formula	symmetry	functional	result
intermetallic Rh2AuAl8	C2/m, no. 12	DFT (r2SCAN)	Rh 4d PDOS per atom integrated over occupied states 8.5; EF-referenced center of mass of the occupied Rh 4d partial DOS -3.26 eV; Au 5d PDOS per atom integrated over occupied states 9.5; EF-referenced center of mass of the occupied Au 5d partial DOS -6.04 eV; Al 3p PDOS per atom integrated over occupied states 2.1; EF-referenced center of mass of the occupied Al 3p partial DOS -4.16 eV
intermetallic Zr4FeCo3	I4/mmm, no. 139	DFT (r2SCAN)	Zr 4d PDOS per atom integrated over occupied states 3.2; EF-referenced center of mass of the occupied Zr 4d partial DOS -2.33 eV; Fe 3d PDOS per atom integrated over occupied states 6.9; EF-referenced center of mass of the occupied Fe 3d partial DOS -1.65 eV; Co 3d PDOS per atom integrated over occupied states 7.8; EF-referenced center of mass of the occupied Co 3d partial DOS -2.37 eV
C9H14N2O2	P-1, no. 2	r2SCAN+rVV10	C 2p PDOS per atom integrated over occupied states 2.7; VBM-referenced center of mass of the occupied C 2p partial DOS -4.44 eV; H 1s PDOS per atom integrated over occupied states 0.7; VBM-referenced center of mass of the occupied H 1s partial DOS -4.78 eV; O 2p PDOS per atom integrated over occupied states 4.7; VBM-referenced center of mass of the occupied O 2p partial DOS -2.85 eV
Li2EuSiO4	P3_121, no. 152	DFT (r2SCAN)	Eu 5d PDOS per atom integrated over occupied states 0.9; VBM-referenced center of mass of the occupied Eu 5d partial DOS -6.72 eV; Eu 4f PDOS per atom integrated over occupied states 7.0; VBM-referenced center of mass of the occupied Eu 4f partial DOS -0.10 eV; Si 3p PDOS per atom integrated over occupied states 0.9; VBM-referenced center of mass of the occupied Si 3p partial DOS -8.02 eV
LaRhCuSn2	P4/nmm	DFT (r2SCAN)	La 5d PDOS per atom integrated over occupied states 2.1; EF-referenced center of mass of the occupied La 5d partial DOS -2.22 eV; La 4f PDOS per atom integrated over occupied states 0.2; EF-referenced center of mass of the occupied La 4f partial DOS -1.51 eV; Rh 4d PDOS per atom integrated over occupied states 8.5; EF-referenced center of mass of the occupied Rh 4d partial DOS -2.36 eV
PbSn2Po3	Immm, no. 71	r2SCAN+rVV10	Pb 6s PDOS per atom integrated over occupied states 1.9; EF-referenced center of mass of the occupied Pb 6s partial DOS -8.37 eV; Pb 6p PDOS per atom integrated over occupied states 1.9; EF-referenced center of mass of the occupied Pb 6p partial DOS -3.29 eV; Sn 5s PDOS per atom integrated over occupied states 1.9; EF-referenced center of mass of the occupied Sn 5s partial DOS -6.58 eV
Sr2CuAl	Amm2	DFT (r2SCAN)	Cu 3d PDOS per atom integrated over occupied states 9.8; EF-referenced center of mass of the occupied Cu 3d partial DOS -2.98 eV; Al 3p PDOS per atom integrated over occupied states 3.3; EF-referenced center of mass of the occupied Al 3p partial DOS -1.46 eV
MgSc2Ta3N6 (magnesium scandium tantalum nitride)	C2/m, no. 12	DFT (r2SCAN)	Sc 3d PDOS per atom integrated over occupied states 1.6; EF-referenced center of mass of the occupied Sc 3d partial DOS -4.31 eV; Ta 5d PDOS per atom integrated over occupied states 3.2; EF-referenced center of mass of the occupied Ta 5d partial DOS -4.44 eV; N 2p PDOS per atom integrated over occupied states 4.3; EF-referenced center of mass of the occupied N 2p partial DOS -5.28 eV